Computed values

| Formula | Symmetry | Method | Remark | Result | observed |
|---|---|---|---|---|---|
| monoclinic SSe5Zr4 | C2/m | DFT (r2SCAN) | - | hull distance 48 meV atom⁻¹; E_coh 5.43 eV atom⁻¹; Fermi-level density of states 0.24 per eV per atom; unrenormalised electronic heat capacity coefficient 5.7 mJ/(mol K²); density ρ 5.75 g/cm^3 | - |
| monoclinic MoSb4Ti | Cm | DFT (r2SCAN) | - | hull distance 0.0 meV atom⁻¹; E_coh 3.63 eV atom⁻¹; Fermi-level density of states 0.13 per eV per atom; unrenormalised electronic heat capacity coefficient 1.86 mJ/(mol K²); density ρ 7.92 g/cm^3; formation energy with SOC -0.216 eV atom⁻¹ | - |
| Mg2Rh5AgB2 | P4/mbm | DFT (r2SCAN) | - | hull distance 21 meV atom⁻¹; E_coh 5.03 eV atom⁻¹; Fermi-level density of states 0.38 per eV per atom; unrenormalised electronic heat capacity coefficient 8.9 mJ/(mol K²); density ρ 8.64 g/cm^3 | - |
| tetragonal Bi3Pt4SbSr2 | P-4m2 | r²SCAN+rVV10 | - | hull distance 65 meV atom⁻¹; E_coh 4.52 eV atom⁻¹; Fermi-level density of states 0.47 per eV per atom; unrenormalised electronic heat capacity coefficient 11.1 mJ/(mol K²); density ρ 11.41 g/cm^3; formation energy with SOC -0.557 eV atom⁻¹ | - |
| SrZnGe2 | Cmcm | DFT (r2SCAN) | - | hull distance 20 meV atom⁻¹; E_coh 3.21 eV atom⁻¹; Fermi-level density of states 0.26 per eV per atom; unrenormalised electronic heat capacity coefficient 2.44 mJ/(mol K²); density ρ 5.61 g/cm^3 | - |
| MgCu5Au6 | Immm | DFT (r2SCAN) | - | hull distance 20 meV atom⁻¹; E_coh 3.62 eV atom⁻¹; Fermi-level density of states 0.29 per eV per atom; unrenormalised electronic heat capacity coefficient 8.2 mJ/(mol K²); density ρ 14.13 g/cm^3; formation energy with SOC -0.160 eV atom⁻¹ | - |
| monoclinic Ca3N6Pa2Zr | C2/m | DFT (r2SCAN) | - | hull distance 40 meV atom⁻¹; E_coh 6.14 eV atom⁻¹; Fermi-level density of states 0.49 per eV per atom; unrenormalised electronic heat capacity coefficient 13.9 mJ/(mol K²); density ρ 7.16 g/cm^3; formation energy with SOC -1.707 eV atom⁻¹ | - |
| CaMgPt2Al | I-4m2 | DFT (r2SCAN) | - | hull distance 35 meV atom⁻¹; E_coh 4.72 eV atom⁻¹; Fermi-level density of states 0.37 per eV per atom; unrenormalised electronic heat capacity coefficient 4.35 mJ/(mol K²); density ρ 8.22 g/cm^3; formation energy with SOC -0.944 eV atom⁻¹ | - |
| tetragonal NbPt6Rh2 | P4_2/mnm | DFT (r2SCAN) | - | hull distance 0.0 meV atom⁻¹; E_coh 6.12 eV atom⁻¹; Fermi-level density of states 0.96 per eV per atom; unrenormalised electronic heat capacity coefficient 20.25 mJ/(mol K²); density ρ 17.99 g/cm^3; formation energy with SOC -0.391 eV atom⁻¹ | - |
| trigonal BiHfPTi | P-3m1 | DFT (r2SCAN) | - | hull distance 35 meV atom⁻¹; E_coh 5.05 eV atom⁻¹; Fermi-level density of states 0.29 per eV per atom; unrenormalised electronic heat capacity coefficient 2.72 mJ/(mol K²); density ρ 9.66 g/cm^3; formation energy with SOC -0.866 eV atom⁻¹ | - |
| cubic SnTe | Pm-3m | r²SCAN+rVV10 | - | hull distance 286 meV atom⁻¹; E_coh 2.98 eV atom⁻¹; Fermi-level density of states 0.70 per eV per atom; unrenormalised electronic heat capacity coefficient 3.30 mJ/(mol K²); density ρ 7.14 g/cm^3; formation energy with SOC 0.009 eV atom⁻¹ | SnTe (Fm-3m): cohesive energy = 568 kJ/mol, or 2.94 eV per atom (heats of formation), formation enthalpy = -0.315 eV/atom (298 K); SnTe (cubic, Fm-3m): density = 6.5 g/cm³ (298 K) |
| LaRh12B6 | R-3m | DFT (r2SCAN) | - | hull distance 19 meV atom⁻¹; E_coh 6.05 eV atom⁻¹; Fermi-level density of states 0.74 per eV per atom; unrenormalised electronic heat capacity coefficient 33.1 mJ/(mol K²); density ρ 9.96 g/cm^3 | - |
| Zr4Fe7Ge6 | Im-3m | DFT (r2SCAN) | - | hull distance 71 meV atom⁻¹; E_coh 5.02 eV atom⁻¹; Fermi-level density of states 0.37 per eV per atom; unrenormalised electronic heat capacity coefficient 14.6 mJ/(mol K²); density ρ 7.71 g/cm^3 | - |
| orthorhombic Bi2Ir | Pnnm | r²SCAN+rVV10 | - | hull distance 26 meV atom⁻¹; E_coh 4.26 eV atom⁻¹; Fermi-level density of states 0.36 per eV per atom; unrenormalised electronic heat capacity coefficient 2.55 mJ/(mol K²); density ρ 13.5 g/cm^3; formation energy with SOC 0.028 eV atom⁻¹ | - |
| LaNiOs | Imma | DFT (r2SCAN) | - | hull distance 0.0 meV atom⁻¹; E_coh 5.77 eV atom⁻¹; Fermi-level density of states 0.66 per eV per atom; unrenormalised electronic heat capacity coefficient 4.65 mJ/(mol K²); density ρ 12 g/cm^3; formation energy with SOC -0.200 eV atom⁻¹ | - |
| trigonal Au3PdSn6 | P3m1 | DFT (r2SCAN) | - | hull distance 25 meV atom⁻¹; E_coh 3.56 eV atom⁻¹; Fermi-level density of states 0.37 per eV per atom; unrenormalised electronic heat capacity coefficient 8.8 mJ/(mol K²); density ρ 9.91 g/cm^3; formation energy with SOC -0.171 eV atom⁻¹ | - |
| tetragonal Bi2InMg9 | P4/mmm | DFT (r2SCAN) | - | hull distance 53 meV atom⁻¹; E_coh 1.98 eV atom⁻¹; Fermi-level density of states 0.33 per eV per atom; unrenormalised electronic heat capacity coefficient 9.4 mJ/(mol K²); density ρ 4.47 g/cm^3; formation energy with SOC -0.103 eV atom⁻¹ | - |
| cubic Co4Se8Zn | F-43m | DFT (r2SCAN) | - | hull distance 49 meV atom⁻¹; E_coh 3.49 eV atom⁻¹; Fermi-level density of states 0.69 per eV per atom; unrenormalised electronic heat capacity coefficient 21.2 mJ/(mol K²); density ρ 6.22 g/cm^3 | - |
| cubic PdPtTiZn | F-43m | DFT (r2SCAN) | - | hull distance 53 meV atom⁻¹; E_coh 4.73 eV atom⁻¹; Fermi-level density of states 0.67 per eV per atom; unrenormalised electronic heat capacity coefficient 6.36 mJ/(mol K²); density ρ 11.64 g/cm^3; formation energy with SOC -0.739 eV atom⁻¹ | - |
| orthorhombic Np3S4Th | Cmmm | DFT (r2SCAN) | - | hull distance 0.0 meV atom⁻¹; E_coh 5.93 eV atom⁻¹; Fermi-level density of states 0.47 per eV per atom; unrenormalised electronic heat capacity coefficient 8.88 mJ/(mol K²); density ρ 9.81 g/cm^3; formation energy with SOC -2.000 eV atom⁻¹ | - |
| hexagonal C2GaHf4Si | P-6m2 | DFT (r2SCAN) | - | hull distance 85 meV atom⁻¹; E_coh 6.87 eV atom⁻¹; Fermi-level density of states 0.32 per eV per atom; unrenormalised electronic heat capacity coefficient 5.92 mJ/(mol K²); density ρ 10.96 g/cm^3; formation energy with SOC -0.846 eV atom⁻¹ | - |
| Nd3TiSb5 | P63/mcm | r²SCAN+rVV10 | 4f levels left out | hull distance 30 meV atom⁻¹; Fermi-level density of states 0.35 per eV per atom; unrenormalised electronic heat capacity coefficient 7.47 mJ/(mol K²); density ρ 7.58 g/cm^3; formation energy with SOC -1.087 eV atom⁻¹ | - |
| hexagonal Co3Zr5 | P6_3/mcm | DFT (r2SCAN) | - | hull distance 116 meV atom⁻¹; E_coh 5.45 eV atom⁻¹; Fermi-level density of states 0.79 per eV per atom; unrenormalised electronic heat capacity coefficient 14.88 mJ/(mol K²); density ρ 7.33 g/cm^3 | - |
| orthorhombic Ge4Ni4Y3 | Immm | DFT (r2SCAN) | - | hull distance 8 meV atom⁻¹; E_coh 5.00 eV atom⁻¹; Fermi-level density of states 0.62 per eV per atom; unrenormalised electronic heat capacity coefficient 15.9 mJ/(mol K²); density ρ 6.89 g/cm^3 | - |
| trigonal Al12Cu7Sr2 | P-3 | DFT (r2SCAN) | - | hull distance 88 meV atom⁻¹; E_coh 3.75 eV atom⁻¹; Fermi-level density of states 0.30 per eV per atom; unrenormalised electronic heat capacity coefficient 14.9 mJ/(mol K²); density ρ 4.45 g/cm^3 | - |
| hexagonal GaRhSc | P-62m | DFT (r2SCAN) | - | hull distance 41 meV atom⁻¹; E_coh 5.01 eV atom⁻¹; Fermi-level density of states 0.59 per eV per atom; unrenormalised electronic heat capacity coefficient 4.17 mJ/(mol K²); density ρ 7.19 g/cm^3 | - |
| tetragonal AuRh4Sb3Sr2 | P-4m2 | DFT (r2SCAN) | - | hull distance 31 meV atom⁻¹; E_coh 4.33 eV atom⁻¹; Fermi-level density of states 0.66 per eV per atom; unrenormalised electronic heat capacity coefficient 15.5 mJ/(mol K²); density ρ 8.80 g/cm^3; formation energy with SOC -0.684 eV atom⁻¹ | - |
| TiCoIrIn | F-43m | DFT (r2SCAN) | - | hull distance 3 meV atom⁻¹; E_coh 5.24 eV atom⁻¹; Fermi-level density of states 0.34 per eV per atom; unrenormalised electronic heat capacity coefficient 3.20 mJ/(mol K²); density ρ 11.38 g/cm^3; formation energy with SOC -0.497 eV atom⁻¹ | - |
| Ca3ZnAl4 | Pmmn | DFT (r2SCAN) | - | hull distance 49 meV atom⁻¹; E_coh 3.06 eV atom⁻¹; Fermi-level density of states 0.23 per eV per atom; unrenormalised electronic heat capacity coefficient 4.40 mJ/(mol K²); density ρ 2.47 g/cm^3 | - |
| B2 RuSc | - | DFT (r2SCAN) | - | hull distance 0.0 meV atom⁻¹; E_coh 5.72 eV atom⁻¹; Fermi-level density of states 0.76 per eV per atom; unrenormalised electronic heat capacity coefficient 3.60 mJ/(mol K²); density ρ 7.45 g/cm^3 | density = 7.4 g/cm³ (B2) |
| La2In5Bi5 | C2/m | r²SCAN+rVV10 | - | hull distance 97 meV atom⁻¹; E_coh 3.23 eV atom⁻¹; Fermi-level density of states 0.41 per eV per atom; unrenormalised electronic heat capacity coefficient 11.5 mJ/(mol K²); density ρ 8.63 g/cm^3; formation energy with SOC -0.364 eV atom⁻¹ | - |
| trigonal CaI8Mn2Rb | P-3 | r²SCAN+U+rVV10 | - | hull distance 112 meV atom⁻¹; Fermi-level density of states 0.62 per eV per atom; unrenormalised electronic heat capacity coefficient 17.6 mJ/(mol K²); density ρ 4.20 g/cm^3; formation energy with SOC -1.067 eV atom⁻¹ | - |